Calculated properties

Li2GeF6 (P42/mnm), O on F's site, site 4f at 0.28 0.28 0 / r2SCAN with HSE06 band edges / unpaired electron number in the q = +1 state: 2 / unpaired electron number in the q = 0 state: 1 / unpaired electron number in the q = -1 state: 0.00
CuGaO₃SSr₂ (P4/nmm), vacancy on the oxygen sublattice, Wyckoff position 4f (0.75, 0.25, 0.29) / r2SCAN with HSE06 band edges (remark: further charges may be stable) / unpaired electron number in the q = +2 state: 0.00 / unpaired electron number in the q = +1 state: 1 / unpaired electron number in the q = 0 state: 0.00
FO₂Sb (Cc), sulfur at the fluorine position / r2SCAN with HSE06 band edges (remark: further charges may be stable) / unpaired electron number in the q = +3 state: 0.00 / unpaired electron number in the q = +1 state: 0.00 / unpaired electron number in the q = 0 state: 1 / unpaired electron number in the q = -1 state: 0.00
BaBi2B4O10 (P21/c), Bi on Ba's site / r2SCAN with HSE06 band edges (remark: further charges may be stable) / unpaired electron number in the q = +1 state: 0.00 / unpaired electron number in the q = 0 state: 1